Computed values

| Compound | Method | Ratio of the lowest phonon gap's upper edge to its lower (1 if there is no gap) by r2SCAN | Zero-point energy by r2SCAN [meV per atom] | Vibrational entropy at 298 K by r2SCAN [J/(mol K)] |
|---|---|---|---|---|
| chalcopyrite silver aluminum telluride (AgAlTe2) | r²SCAN+rVV10, harmonic | 1.91 | 26.9 | 166.4 |